When Co6Si2B (Imm2) is calculated with r2SCAN meta-GGA, the total magnetic moment is 6.73 μB per formula unit.